First-principles data

r²SCAN run on Zn32O16TeSe15 (space group I-4), (1 0 2) facet finished: surface energy = 0.54 J/m²
r²SCAN run on TaWMoAl (space group Pmmm), (1 1 2) facet finished: surface energy = 2.94 J/m²
r²SCAN run on TaWTcC2N (space group P3m1), (10-10) surface finished: surface energy = 2.89 J/m²
r²SCAN run on Ca2RuSi2 (space group C2/m), (0 1 0) facet, d_slab = 8.5 Å finished: surface energy = 1.30 J/m²
r2SCAN+rVV10 run on V5GeB2 (space group I4/mcm), (1 0 5) facet finished: surface energy = 3.42 J/m²
GGA-PBEsol run on SrMg2Bi2 (space group C2/m), (110) surface, 9.0 Å film finished: surface energy = 0.46 J/m²
r²SCAN run on Sc3N2 (space group P-3m1), (10-11) surface, ending in Sc over N finished: surface energy = 1.65 J/m²
r²SCAN run on Si15O8N14 (space group Cmc21), (1 0 0) facet (remark: may be polar) finished: surface energy = 3.55 J/m²
r²SCAN run on ScTe (space group P63/mmc), (10-10) facet finished: surface energy = 0.56 J/m²
r²SCAN run on DyGa (space group Cmcm), (0 1 0) facet finished: surface energy = 0.86 J/m²
GGA-PBEsol run on Hf2PdP2 (space group P63/mmc), (10-10) surface, 13.5 Å film finished: surface energy = 2.09 J/m²
HSE run on BaIrRhP2 (space group I-4m2), (100) surface, 5.9 Å film (remark: doubtful: it includes the strain energy of another functional's geometry) finished: surface energy = 1.10 J/m²
WC run on Ag2CdSiS3Se (space group Cm), (0 1 0) facet, d_slab = 15.7 Å (remark: doubtful: it includes the strain energy of another functional's geometry) finished: surface energy = 0.45 J/m²
r2SCAN+U run on K3VO4 (space group P213), (110) surface finished: surface energy = 0.34 J/m²
r²SCAN run on Pr2BiO2 (space group I4/mmm), (103) surface finished: surface energy = 0.77 J/m²
r²SCAN run on Er(OH)3 (space group P63/m), (11-20) facet, 2 H termination above O and O finished: surface energy = 0.41 J/m²
r²SCAN run on TaNiAl (space group F-43m), (1 1 0) facet, non-spin-polarized finished: surface energy = 2.78 J/m²
r²SCAN run on Y2Pd4Zn3 (space group Cmce), (111) surface finished: surface energy = 1.41 J/m²
PET-OMAD-S (machine-learned potential) run on ScHfAg4 (space group P4/mmm), (110) surface, 9.9 Å film finished: surface energy = 1.31 J/m²
r²SCAN run on PbBiVO5 (space group C2/m), (1 1 -1) facet, Pb termination above O finished: surface energy = 0.29 J/m²
r²SCAN run on Li2CuO2 (space group Immm), (011) surface, ending in Li over O finished: surface energy = 0.63 J/m²
r²SCAN run on NbVO4 (space group Pbcn), (1 0 1) facet finished: surface energy = 1.07 J/m²
r²SCAN run on V3W3Mo2 (space group Immm), (0 1 0) facet, d_slab = 4.4 Å finished: surface energy = 3.17 J/m²
r2SCAN+rVV10 run on romarchite (SnO), (0 0 1) facet, Sn termination above 2 O finished: surface energy = 0.26 J/m²